PtSeS (P21/c) by DFT-PBEsol -> volume of the conventional unit cell 258.7 Å³, number of atoms in the cell 12, volume per atom 21.56 Å³
Hf₃Zr₆Ti₃Fe₂Se₄ (P31m, #157) by DFT-HSE06 -> volume of the conventional unit cell (18 atoms) 327.1 Å³
Rb₂CuAuF₈ (Fmmm, #69) by DFT-r2SCAN -> volume of the conventional unit cell (Z = 4) 871.2 Å³, volume per atom 18.15 Å³
AgIn3Ga2S4Se4 (P-4) by PET-OMat-S (machine-learned potential) -> volume of the conventional unit cell 374.3 Å³, number of formula units Z 1
K3SBr (Pm-3m) by r2SCAN+rVV10 -> volume of the conventional unit cell (Z = 1) 206.4 Å³
CdGaSbSe (R3m) by r2SCAN+rVV10 -> volume of the conventional unit cell (hexagonal axes) 340.9 Å³, number of formula units Z 3
Cd₃SeTe₂ (P3̄m1, #164) by DFT-r2SCAN -> volume of the conventional unit cell (6 atoms) 158.9 Å³, volume per atom 26.48 Å³
vanadium mononitride (VN) (P6₃mc, #186) by PET-OMat-S (machine-learned potential) -> volume of the conventional unit cell 43.78 Å³, number of atoms in the cell 4
NbW₂Mo₃ (Amm2, #38) by HISS -> volume of the conventional unit cell 189.9 Å³, number of formula units Z 2
sulphur (S) (I4/mmm, #139) by BEEF-vdW -> volume of the conventional unit cell (4 atoms) 101.7 Å³
silicon dioxide (SiO₂) (I4̄2d, #122) by SCAN+rVV10 -> volume of the conventional unit cell 175.7 Å³, number of formula units Z 4, volume per atom 14.64 Å³
HgCdSeTe (Amm2) by DFT-PBE -> volume of the conventional unit cell (8 atoms) 231.3 Å³
CoTc (P4/mmm, #123) by MACE-MPA-0 (machine-learned potential) -> volume of the conventional unit cell (Z = 1) 24.99 Å³
Ta6Mn4CoPd (I4/mmm) by DFT-r2SCAN -> volume of the conventional unit cell 351.2 Å³, number of atoms in the cell 24
K₂SnTe₅ (I4/mcm, #140) by DFT-r2SCAN -> volume of the conventional unit cell (Z = 4) 1146 Å³
vanadium(III) sulphate (V₂(SO₄)₃) (C2/c, #15) by r2SCAN+U -> volume of the conventional unit cell 800.4 Å³, number of atoms in the cell 68, volume per atom 11.77 Å³
K₃NaS₄O₁₀ (Pm, #6) by DFT-PBEsol -> volume of the conventional unit cell 298.1 Å³, number of formula units Z 1
GeSiO₄ (Cmmm, #65) by PW91 -> volume of the conventional unit cell 106.7 Å³, number of formula units Z 2
LuSeF (P4/nmm) by DFT-r2SCAN -> volume of the conventional unit cell (Z = 2) 101.3 Å³, volume per atom 16.89 Å³
Li₃Ge (Fm3̄m, #225) by DFT-r2SCAN -> volume of the conventional unit cell 236.7 Å³, number of formula units Z 4
PdZr₂Se₂S₄ (C2/m, #12) by r2SCAN+rVV10 -> volume of the conventional unit cell (Z = 2) 391.0 Å³
MgPdAg₆ (Fmmm, #69) by DFT-PBEsol -> volume of the conventional unit cell 524.7 Å³, number of atoms in the cell 32
ZrGe₂O₆ (P4₂/mnm, #136) by r2SCAN+rVV10 -> volume of the conventional unit cell (Z = 2) 187.6 Å³
CsTl₂NbTe₂Se₂ (Fmm2, #42) by PET-OMat-S (machine-learned potential) -> volume of the conventional unit cell (Z = 4) 1234 Å³
PbSnSe₂ (R3m, #160) by SevenNet-0 (machine-learned potential) -> volume of the conventional unit cell (hexagonal axes, Z = 3) 357.1 Å³
Mn₂MoS₄Se₂ (P3m1, #156) by rev-vdW-DF2 -> volume of the conventional unit cell (9 atoms) 161.7 Å³, volume per atom 17.97 Å³
NaSn₂Sb₂ (R3̄m, #166) by r2SCAN+rVV10 -> volume of the conventional unit cell (hexagonal axes, Z = 3) 453.2 Å³, volume per atom 30.21 Å³
CsCrS₂O₈ (P3̄, #147) by PBEsol+U -> volume of the conventional unit cell 171.0 Å³, number of atoms in the cell 12
TaSb₄ (C2/c, #15) by rMS-RPBEl -> volume of the conventional unit cell 558.6 Å³, number of atoms in the cell 20
MgZnGeO₃ (P1̄, #2) by DFT-r2SCAN -> volume of the conventional unit cell 159.8 Å³, number of atoms in the cell 12
ZrTiW₂N₂ (Amm2, #38) by optPBE-vdW -> volume of the conventional unit cell 161.4 Å³, number of formula units Z 2
PtGaSi₂ (P3̄m1, #164) by DFT-r2SCAN -> volume of the conventional unit cell (80 atoms) 1414 Å³